DFT results

Task: estimate the r2SCAN meta-GGA result for tetragonal Hf3MgN4 (space group No. 139).
Answer: cell volume 180.3 Å³, number of atoms in the cell 16 and volume per atom 11.27 Å³

Task: estimate the r2SCAN meta-GGA result for CrCoGe (space group P63/mmc) (remark: doubtful).
Answer: conventional cell volume 75.69 Å³, number of formula units Z 2 and volume per atom 12.62 Å³

Q: What does PBE+U give for tetragonal VSrBa2O5 (space group No. 140)?
A: The unit cell volume (36 atoms) is 621.7 Å³.

Task: estimate the HSE03 result for orthorhombic P4Se3O4 (space group No. 38) (remark: doubtful: it relaxed to a cell whose proportions differ from the given one's by over 8%).
Answer: unit-cell volume (Z = 2) 506.8 Å³ and volume per atom 23.04 Å³

Task: estimate the r2SCAN meta-GGA result for rhombohedral MgAg2O2 (space group No. 166).
Answer: volume of the unit cell (hexagonal axes, 15 atoms) 182.4 Å³

Task: estimate the r2SCAN meta-GGA result for V3B4 (space group P-4m2).
Answer: unit-cell volume (7 atoms) 58.94 Å³

Q: What does r2SCAN meta-GGA give for LaRh6GeAs3 (space group P-6m2)?
A: The unit cell volume is 174.5 Å³ and the number of atoms in the cell is 11.

Task: estimate the r2SCAN meta-GGA result for Mn4Ir2GaSi (space group P-4m2).
Answer: volume of the conventional unit cell 107.4 Å³, number of atoms in the cell 8 and volume per atom 13.42 Å³

Task: estimate the r2SCAN meta-GGA result for Eu2OsH6 (space group Fm-3m).
Answer: unit cell volume (36 atoms) 421.9 Å³

Task: estimate the MACE-MPA-0 (machine-learned potential) result for Li2NbTaO6 (space group R3).
Answer: volume of the conventional unit cell (hexagonal axes) 350.7 Å³ and number of formula units Z 3

Task: estimate the DFT (PBEsol) result for Mn3SeO6 (space group R3).
Answer: unit cell volume (hexagonal axes, 30 atoms) 320.6 Å³

Task: estimate the EAM (force field) result for orthorhombic Ag3Pt (space group No. 58).
Answer: unit-cell volume (Z = 2) 128.3 Å³

Task: estimate the HSE06+D3 result for rhombohedral GeAs2Se4 (space group No. 166).
Answer: unit cell volume (hexagonal axes) 452.6 Å³ and number of formula units Z 3

Task: estimate the AM05 result for LaZnGa2 (space group R-3m).
Answer: cell volume V (hexagonal axes, 12 atoms) 252.4 Å³

Task: estimate the r2SCAN meta-GGA result for KScS2 (space group R-3m).
Answer: unit cell volume (hexagonal axes, Z = 3) 275.6 Å³ and volume per atom 22.97 Å³

Task: estimate the PET-OMat-S+D3(BJ) (machine-learned potential) result for triclinic C14H4S12 (space group No. 2).
Answer: unit cell volume 456.8 Å³, number of formula units Z 1 and volume per atom 15.23 Å³

Task: estimate the MS1 result for LaAgOSe (space group P4/nmm).
Answer: volume of the conventional unit cell (8 atoms) 159.8 Å³

Task: estimate the vdW-DF-cx result for rhombohedral V2MoC2 (space group No. 166).
Answer: cell volume (hexagonal axes, Z = 3) 158.8 Å³

Task: estimate the r2SCAN meta-GGA result for cubic LaB6 (lanthanum hexaboride) (space group No. 221).
Answer: cell volume (7 atoms) 71.59 Å³

Task: estimate the r²SCAN+rVV10 result for tetragonal Bi3O4Br (space group No. 123).
Answer: cell volume V (8 atoms) 143.1 Å³

Task: estimate the MACE-MPA-0 (machine-learned potential) result for HgBe3S2Se2 (space group Cmm2).
Answer: cell volume (Z = 2) 302.7 Å³

Task: estimate the PET-OMAD-S (machine-learned potential) result for cubic HgMg3S4 (space group No. 215).
Answer: unit cell volume 185.2 Å³ and number of formula units Z 1

Task: estimate the DFT (PBEsol) result for trigonal MoHfTa2P4 (space group No. 156).
Answer: unit cell volume (Z = 1) 124.7 Å³

Q: What does rev-vdW-DF2 give for hexagonal BP (boron phosphide) (space group No. 187)?
A: The unit cell volume (Z = 2) is 63.80 Å³.